Computed values

PBEsol run on Pb3Sn2S4Se [R3m] finished: minimum optical phonon frequency ω_min at the Γ point (imaginary modes negative) = 34.35 cm^-1
r2SCAN+rVV10 with HSE06 band edges run on tetragonal La2O2Te(101) with a tetragonal AlInP2(100) [zincblende (110)] overlayer finished: VBM of AlInP2 relative to La2O2Te = -0.54 eV, CBM of AlInP2 relative to La2O2Te = -0.97 eV
r2SCAN run on CuOsF7 [Imma] finished: E_f = -1.9 eV per atom
r2SCAN run on ordered Cd0.5Zn0.5O [P-4m2] finished: elastic modulus c11 = 176 GPa, elastic modulus c12 = 79.3 GPa, elastic modulus c13 = 120 GPa, elastic modulus c33 = 153 GPa, elastic modulus c44 = 36.2 GPa, elastic modulus c66 = 11.6 GPa